DFT results

CoPtAl2 (space group Pmc2_1) by optB88-vdW → formation energy -0.6 eV/atom